Simulation summary

formula	space group	theory	computed onset above band gap [eV]	onset of direct absorption at 10 per μm [eV]	direct absorption at 589 nm [per μm]	efficiency of an ideal solar cell 0.5 μm thick by direct absorption [%]
Fr₂HgPo₂	No. 12	r2SCAN+rVV10 shifted to the HSE06 gap	0.47	2.48	2.4	17.1
potassium sodium niobium chloride (KNaNbCl₆)	No. 163	r2SCAN+rVV10 shifted to the HSE06 gap	0.15	4.58	0.00	8.5
barium zinc bismuth arsenide (Ba₂ZnBiAs)	No. 11	r2SCAN+rVV10 shifted to the HSE06 gap	0.29	1.61	32	19.3
cesium yttrium antimonide (Cs₃YSb₂)	No. 72	r2SCAN+rVV10 shifted to the HSE06 gap	0.36	2.24	4.7	20.5